Within PET-OMAD-S (machine-learned potential), rock-salt PbTe [Fm-3m] is found to have a longitudinal sound velocity vl (polycrystalline) of 2.816 km/s, a polycrystalline transverse sound velocity of 1.543 km/s and a Debye temperature from elastic constants of 159.0 K. In the lab, it shows a longitudinal speed of sound of 2900 m/s (NaCl type), a transverse speed of sound of 1610 m/s (rock-salt, ultrasonic) and a Debye temperature of 135.2 K (rocksalt, powder X-ray diffraction). Al₂OsCo [P4/mmm] was studied in DFT (PBEsol), where its longitudinal sound velocity vl (polycrystalline) equals 6.178 km/s, its polycrystalline transverse sound velocity equals 3.471 km/s and its Debye temperature from elastic constants equals 494.9 K. Within PET-OMAD-S (machine-learned potential), HfAu2Al [Fm-3m] is found to have a longitudinal sound velocity vl (polycrystalline) of 3.483 km/s, a polycrystalline transverse sound velocity of 1.202 km/s and a Debye temperature from elastic constants of 156.9 K. B2 PdBe [Pm3̄m] was studied in PET-OMAD-S (machine-learned potential), where its longitudinal sound velocity vl (polycrystalline) equals 5.486 km/s, its polycrystalline transverse sound velocity equals 2.760 km/s and its Debye temperature from elastic constants equals 414.9 K. Within DFT (PBEsol), zinc-blende BP [F-43m] (+1.2% uniaxial strain along [111]) is found to have a longitudinal sound velocity vl (polycrystalline) of 11.27 km/s, a polycrystalline transverse sound velocity of 7.358 km/s and a Debye temperature from elastic constants of 1059 K. When unstrained BP (F-43m) is measured, the Debye temperature is 985 K. galena (PbS) [Fm-3m] was studied in DFT-LDA, where its longitudinal sound velocity vl (polycrystalline) equals 3.741 km/s, its polycrystalline transverse sound velocity equals 2.091 km/s and its Debye temperature from elastic constants equals 237.4 K. Experiment gives it a longitudinal speed of sound of 3460 m/s (NaCl type), a transverse speed of sound of 1910 m/s, or 1.91 km/s (NaCl type) and a Debye temperature of 228 K. Within PET-OMAD-S+D3(BJ) (machine-learned potential), Mg₂SiSe₄ [Fd3̄m] is found to have a longitudinal sound velocity vl (polycrystalline) of 5.097 km/s, a polycrystalline transverse sound velocity of 2.844 km/s and a Debye temperature from elastic constants of 340.7 K. W₃Cr [Fm3̄m] was studied in DFT (PBEsol), where its longitudinal sound velocity vl (polycrystalline) equals 5.412 km/s, its polycrystalline transverse sound velocity equals 2.897 km/s and its Debye temperature from elastic constants equals 393.4 K. Within DFT (PBEsol), LiF [Fm-3m] is found to have a longitudinal sound velocity vl (polycrystalline) of 7.374 km/s, a polycrystalline transverse sound velocity of 4.469 km/s and a Debye temperature from elastic constants of 734.7 K. In the lab, it shows a longitudinal speed of sound of 7.144 km/s (rock salt, 295 K, adiabatic, Hill average from single-crystal constants, ultrasonic pulse), a transverse speed of sound of 4.31 km/s and a Debye temperature of 732 K (calorimetric, low-temperature specific heat). Within PET-MAD-S 1.6 (machine-learned potential), Ga₃BP₄ [P4̄3m] is found to have a longitudinal sound velocity vl (polycrystalline) of 6.754 km/s, a polycrystalline transverse sound velocity of 4.055 km/s and a Debye temperature from elastic constants of 511.7 K.